Calculations on Rh2FeNb (P4/mmm, #123) with DFT (r2SCAN) yield a Nb-site Vzz of -0.09 ×10²¹ V/m², an asymmetry parameter of the electric field gradient at Nb of 0.00, a Nb NQCC (absolute value) of 0.732 MHz, a maximum niobium nuclear quadrupole resonance (NQR) frequency of 0.122 MHz, a Fe-site Vzz of 5.47 ×10²¹ V/m² and an asymmetry parameter of the electric field gradient at Fe of 0.00.
With DFT (r2SCAN), we obtain for NbAuGa (P21/m) a 4d-projected local density of states at the Fermi level per eV per niobium atom of 0.55, a 5d-projected local density of states at the Fermi level per eV per gold atom of 0.096, a 4s-projected local density of states at the Fermi level per eV per gallium atom of 0.037 and a 4p-projected local density of states at the Fermi level per eV per gallium atom of 0.25.
Calculations on Dy2Co12P7 (P-6) with DFT (r2SCAN) yield a worst-axis resistivity scaling figure of merit ρ0 × λ of 51.7 ×10⁻¹⁶ Ω m² and a transport spin polarization of 72 %.
Calculations on SrSiTeO6 (P312, #149) with DFT (r2SCAN) yield a G-modulus of 63.6 GPa, a Young's modulus of elasticity of 163 GPa, a ν of 0.28, a theoretical density of 4.88 g/cm3, a bulk modulus under hydrostatic loading of 112 GPa and an elastic anisotropy (universal index) of 1.3.